{"compound": "orthorhombic Ga8Cu3Mg3(100) surface", "space_group": "Immm, orthorhombic", "method": "DFT-r2SCAN", "workfunction [eV]": 4.33}
{"compound": "FeGa4Al", "space_group": "I4/mcm", "system": "(001) surface, ending in Al over 2 Ga", "method": "DFT-r2SCAN", "workfunction [eV]": 4.38}
{"compound": "monoclinic Sn2Cu2Ca(40-1) surface", "space_group": "C2/m, monoclinic", "system": "Cu-terminated, with CaSn2 beneath", "method": "DFT-r2SCAN", "workfunction [eV]": 3.83}
{"compound": "tetragonal IrFe3(110) surface", "space_group": "P4/mmm, tetragonal", "system": "terminated by 2 Fe, with FeIr beneath", "method": "DFT-r2SCAN", "workfunction [eV]": 3.60}
{"compound": "C15 Ir2Ho(100) surface", "system": "terminated by a half-occupied layer of Ir, with Ho beneath", "method": "DFT-r2SCAN", "workfunction [eV]": 4.04}
{"compound": "orthorhombic ZnCa3(100) surface", "space_group": "Cmcm, orthorhombic", "system": "ZnCa3-terminated, with ZnCa3 beneath", "method": "DFT-r2SCAN", "workfunction [eV]": 2.79}
{"compound": "orthorhombic Sn4RhCoCa2(001) surface", "space_group": "Amm2, orthorhombic", "system": "Ca-terminated, with 2 Sn and Co beneath", "method": "DFT-r2SCAN", "workfunction [eV]": 2.92}
{"compound": "tetragonal Ni2ZrSi2(103) surface", "space_group": "I4/mmm, tetragonal", "system": "no spin", "method": "DFT-r2SCAN", "workfunction [eV]": 4.44}
{"compound": "orthorhombic Ga3CoYGe(100) surface", "space_group": "Cmcm, orthorhombic", "system": "no spin", "method": "DFT-r2SCAN", "workfunction [eV]": 4.23}
{"compound": "cubic Sn3Y(211) surface", "method": "DFT-r2SCAN", "workfunction [eV]": 3.90}
{"compound": "MgTaAs2", "space_group": "P63/mmc", "system": "(21-30) surface", "method": "DFT-r2SCAN", "workfunction [eV]": 4.50}
{"compound": "monoclinic FeMnB2(001) surface", "space_group": "P21/m, monoclinic", "system": "Mn-terminated, with B beneath", "method": "DFT-r2SCAN", "workfunction [eV]": 3.37}
{"compound": "hexagonal SnInSb(11-20) surface", "space_group": "P63mc, hexagonal", "system": "4.2 Å film", "method": "DFT-PBEsol", "workfunction [eV]": 4.26}
{"compound": "orthorhombic VGdO3(100) surface", "space_group": "Pnma, orthorhombic", "system": "11.2 Å film", "method": "DFT-PBEsol", "remark": "not the ground state", "workfunction [eV]": 3.31}
{"compound": "hexagonal Ta9Co2S6(10-10) surface", "space_group": "P-62m, hexagonal", "system": "Ta-terminated, with Ta and S beneath", "method": "DFT-r2SCAN", "workfunction [eV]": 3.37}
{"compound": "α-ThSi2-type lanthanum disilicide(112) surface", "system": "Si-terminated, with La beneath", "method": "DFT-r2SCAN", "workfunction [eV]": 3.69}
{"compound": "cubic AlTcHf2(310) surface", "space_group": "Fm-3m, cubic", "method": "DFT-r2SCAN", "workfunction [eV]": 3.76}
{"compound": "cubic Cu3Si (tricopper silicide)", "space_group": "Pm-3m, cubic", "system": "(111)-oriented surface, 10.4 Å film", "method": "DFT-PBEsol", "workfunction [eV]": 4.90}
{"compound": "Mg2Ni3Pt", "space_group": "Cmcm", "system": "(101) surface", "method": "DFT-r2SCAN", "workfunction [eV]": 4.15}
{"compound": "YNi2", "space_group": "Fd-3m", "system": "(311) surface, ending in half a plane of Ni over Y", "method": "DFT-r2SCAN", "workfunction [eV]": 3.44}
{"compound": "cubic In2La6N(111) surface", "space_group": "Fm-3m, cubic", "system": "11.6 Å film", "method": "DFT-PBEsol", "workfunction [eV]": 3.05}
{"compound": "C14 Laves phase Cu3Mg2Si(0001) surface", "system": "terminated by 3 Cu, with Mg beneath", "method": "DFT-r2SCAN", "workfunction [eV]": 4.69}
{"compound": "cubic TiSi (titanium monosilicide)", "space_group": "P213, cubic", "system": "(100)-oriented surface", "method": "DFT-r2SCAN", "workfunction [eV]": 3.60}
{"compound": "hexagonal SnTi4C3(10-12) surface", "space_group": "P63/mmc, hexagonal", "method": "DFT-r2SCAN", "workfunction [eV]": 3.54}